Computed values

crystal & space group & system & method & mean lattice thermal conductivity at 300 K by the Boltzmann equation in r2SCAN [W/(m K)] & lattice thermal conductivity in its worst direction at 300 K by the Boltzmann equation in r2SCAN [W/(m K)] & ratio of the best direction's lattice thermal conductivity to the worst's at 300 K by the Boltzmann equation in r2SCAN & mean width of the phonons, as a share of their frequency, at 300 K by the Boltzmann equation in r2SCAN [%] & share of the lattice thermal conductivity that is tunnelling between modes at 300 K by the Boltzmann equation in r2SCAN [%] \\
\hline
Sr₃YBi₃ & #198 & temperature: 300 & Boltzmann equation in r2SCAN+rVV10 & 0.94 & 0.94 & 1.00 & 1.72 & 20.75 \\
AuAlO2 & R-3m & temperature: 300 & Boltzmann equation in r2SCAN & 38.75 & 35.19 & 1.15 & 0.79 & 0.39 \\
Mg5Bi2Sb8 & I4122 & temperature: 300 & Boltzmann equation in r2SCAN+rVV10 & 1.64 & 1.55 & 1.16 & 1.31 & 7.97 \\
CuTeSeI & #14 & temperature: 300 & Boltzmann equation in r2SCAN+rVV10 & 1.13 & 0.55 & 3.22 & 2.86 & 6.39 \\